Computed values

Task: estimate the r2SCAN result for W8Ru (I4/mmm, #139).
Answer: V_zz(Ru) 6.69 ×10²¹ V/m², EFG asymmetry parameter η at the Ru site 0.00, Ru quadrupolar coupling magnitude 74.4 MHz and highest ν_NQR(Ru) 22.3 MHz

Task: estimate the r2SCAN result for cementite-type Cr3C.
Answer: C11 466 GPa, C12 137 GPa, C13 109 GPa, C22 420 GPa, C23 107 GPa and C33 240 GPa

Task: estimate the r2SCAN result for Zr2Pt2GaBi (I-42d, #122) (biaxially strained by +2% in the (110) plane).
Answer: volume per atom 21.8 Å³/atom

Task: estimate the r2SCAN result for IrSnP (P21/c).
Answer: absorptive part of the interband relative permittivity at 3 eV 16 and absorptive part of the interband relative permittivity at 5 eV 12

Q: What does r2SCAN give for TaW (Fd-3m)?
A: The volume per atom is 16.8 Å³/atom.

Q: What does r2SCAN+rVV10 give for ZnIn5O8 (F-43m, #216)?
A: The volume per atom is 13.3 Å³/atom.

Q: What does r2SCAN + spin-orbit coupling give for V3Mn4Al (Pmmm, #47)?
A: The magnetocrystalline anisotropy K is 0.11 MJ/m³, the E_MCA is 0.011 meV per magnetic atom, the μ₀H_a is 0.63 T, the κ (magnetic hardness) is 0.85, the theoretical maximum energy product is 39 kJ/m³ and the net spin magnetization is 0.44 T.

Task: estimate the HSE06 + spin-orbit coupling result for Hg2ZnSe3 (Cc, #9).
Answer: σ/τ (undoped, best-conducting axis, 300 K) 0.00012 ×10¹⁸ per Ω m s, σ/τ (undoped, best-conducting axis, 600 K) 0.035 ×10¹⁸ per Ω m s, σ/τ (undoped, best-conducting axis, 900 K) 0.28 ×10¹⁸ per Ω m s, relaxation-time-normalized conductivity at 300 K (undoped, second-highest principal value) 0.00012 ×10¹⁸ per Ω m s, relaxation-time-normalized conductivity at 600 K (undoped, second-highest principal value) 0.033 ×10¹⁸ per Ω m s and relaxation-time-normalized conductivity at 900 K (undoped, second-highest principal value) 0.27 ×10¹⁸ per Ω m s

Q: What does r2SCAN with HSE06 band edges give for N on O's site in Y6TeO12 (R-3) (site 18f at 0.04 0.18 0.89)?
A: The N_unpaired (q = +1) is 2, the N_unpaired (q = 0) is 1 and the N_unpaired (q = -1) is 0.00.

Q: What does HSE06 give for Cr on Cu's site in 2H-CuAlO2 (P63/mmc)?
A: The donor level (0/+1) above E_v is 1.24 eV, the donor level (0/+1) below E_c is 2.25 eV, the acceptor level (−1/0) above E_v is 3.23 eV and the acceptor level (−1/0) below E_c is 0.26 eV.

Q: What does r2SCAN give for YMg3Cu (Cmmm, #65)?
A: The intensity reflection coefficient at 450 nm is 61 %, the intensity reflection coefficient at 550 nm is 68 %, the intensity reflection coefficient at 633 nm is 70 % and the intensity reflection coefficient at 650 nm is 71 %.

Q: What does r2SCAN+rVV10 with HSE06 band edges give for the Pd2Ge(10-10) [P-62m]/SrS(100) [Fm-3m] interface (remark: this method failed a lab check: a barrier's change between two metals on one substrate)?
A: The n-type barrier height is 1.33 eV and the p-type barrier height is 2.08 eV.